DFT results

With PET-MAD-S 1.6 (machine-learned potential), we obtain for Y8RuIrSe6 in Immm, no. 71 a GH of 31.86 GPa, an isotropic Young's modulus in the Voigt–Reuss–Hill (VRH) scheme of 81.41 GPa, a highest Γ-point phonon frequency of the simulation cell of 180.5 cm⁻¹, an Y4IrSe3–Y4RuSe3 mixing energy (Cmmm endmembers as reference) of 1.996 meV/atom, a Hill-averaged Poisson ratio of 0.277 and a longitudinal sound velocity vl (polycrystalline) of 4.074 km/s.
With PET-OMAD-S (machine-learned potential), we obtain for LaPd3In2 in P63/mmc, no. 194 a GH of 25.26 GPa, an isotropic Young's modulus in the Voigt–Reuss–Hill (VRH) scheme of 69.78 GPa, a C11 of 146.4 GPa, a C12 of 102.4 GPa, a C13 of 73.47 GPa and a C33 of 112.2 GPa.
With PET-OMAD-S (machine-learned potential), we obtain for LiTiNO in Pmmn, no. 59 a GH of 107.6 GPa, an isotropic Young's modulus in the Voigt–Reuss–Hill (VRH) scheme of 262.0 GPa, a Hill-averaged Poisson ratio of 0.218, a longitudinal sound velocity vl (polycrystalline) of 8.711 km/s, a polycrystalline shear wave velocity of 5.231 km/s and a ΘD (elastic) of 829.5 K.
Calculations on Mg2AgInS4 in I-42m, no. 121 with MACE-MPA-0 (machine-learned potential) yield a GH of 15.56 GPa, an isotropic Young's modulus in the Voigt–Reuss–Hill (VRH) scheme of 42.48 GPa, a C11 of 60.91 GPa, a C12 of 48.72 GPa, a C13 of 47.08 GPa and a C33 of 65.57 GPa.
Calculations on LuAlCO in R-3m, no. 166 with SevenNet-l3i5+D3(BJ) (machine-learned potential) yield a GH of 104.8 GPa, an isotropic Young's modulus in the Voigt–Reuss–Hill (VRH) scheme of 263.8 GPa, a C11 of 325.1 GPa, a C12 of 97.04 GPa, a C13 of 121.6 GPa and a C33 of 313.6 GPa.
With Stillinger-Weber (force field), we obtain for CdHgZn2Se4 in P3m1, no. 156 a GH of 26.54 GPa, an isotropic Young's modulus in the Voigt–Reuss–Hill (VRH) scheme of 69.35 GPa, a C11 of 106.3 GPa, a C12 of 45.24 GPa, a C13 of 36.86 GPa and a C33 of 90.69 GPa.
With PET-OMAD-S (machine-learned potential), we obtain for Ag6AsPS8 in Pm a GH of 15.09 GPa, an isotropic Young's modulus in the Voigt–Reuss–Hill (VRH) scheme of 41.31 GPa, a Hill-averaged Poisson ratio of 0.368, a longitudinal sound velocity vl (polycrystalline) of 3.827 km/s, a polycrystalline shear wave velocity of 1.747 km/s and a ΘD (elastic) of 211.8 K.
Calculations on BaAgSb in P63/mmc, no. 194 with PBEsol yield a GH of 28.66 GPa, an isotropic Young's modulus in the Voigt–Reuss–Hill (VRH) scheme of 71.08 GPa, a C11 of 105.2 GPa, a C12 of 36.59 GPa, a C13 of 25.13 GPa and a C33 of 53.19 GPa.
Calculations on ZnHgS2 in P3m1, no. 156 with PBEsol yield a GH of 21.67 GPa, an isotropic Young's modulus in the Voigt–Reuss–Hill (VRH) scheme of 58.62 GPa, a C11 of 89.69 GPa, a C12 of 50.01 GPa and a C13 of 49.12 GPa.
With PBEsol, we obtain for LaScF6 in Fm-3m, no. 225 a GH of 27.92 GPa, an isotropic Young's modulus in the Voigt–Reuss–Hill (VRH) scheme of 74.73 GPa, a C11 of 199.0 GPa, a C12 of 16.26 GPa and a C44 of 8.91 GPa.
Calculations on K2ScRuO6 in Fm-3m, no. 225 with PET-OMAD-S (machine-learned potential) yield a GH of 80.17 GPa, an isotropic Young's modulus in the Voigt–Reuss–Hill (VRH) scheme of 201.6 GPa, a C11 of 288.0 GPa, a C12 of 63.43 GPa, a C44 of 63.82 GPa and a Hill-averaged Poisson ratio of 0.257.
With MACE-MPA-0 (machine-learned potential), we obtain for Mg4Au2In in R-3m, no. 166 a GH of 17.27 GPa, an isotropic Young's modulus in the Voigt–Reuss–Hill (VRH) scheme of 46.01 GPa, a C11 of 82.39 GPa, a C12 of 48.68 GPa, a C13 of 25.95 GPa and a C33 of 58.93 GPa.
With PET-OMAD-S (machine-learned potential), we obtain for CdZnS2 in I-42d, no. 122 a GH of 24.73 GPa, an isotropic Young's modulus in the Voigt–Reuss–Hill (VRH) scheme of 66.13 GPa, a C11 of 88.31 GPa, a C12 of 58.51 GPa, a C13 of 57.79 GPa and a C33 of 84.83 GPa.
With PET-OMat-S (machine-learned potential), we obtain for Hf3P in I-4 a GH of 72.57 GPa, an isotropic Young's modulus in the Voigt–Reuss–Hill (VRH) scheme of 184.9 GPa, a C11 of 228.7 GPa, a C12 of 93.88 GPa, a C13 of 81.86 GPa and a C33 of 252.6 GPa.
With PET-OMat-S (machine-learned potential), we obtain for Au4In3Sn3 in P3m1, no. 156 a GH of 17.81 GPa, an isotropic Young's modulus in the Voigt–Reuss–Hill (VRH) scheme of 48.66 GPa, a C11 of 76.05 GPa, a C12 of 49.04 GPa, a C13 of 47.36 GPa and a C33 of 113.7 GPa.
Calculations on ZnGa4As4S in R3m, no. 160 with PET-OMat-S (machine-learned potential) yield a GH of 36.89 GPa, an isotropic Young's modulus in the Voigt–Reuss–Hill (VRH) scheme of 91.93 GPa, a C11 of 115.7 GPa, a C12 of 35.72 GPa, a C13 of 28.64 GPa and a C33 of 125.7 GPa.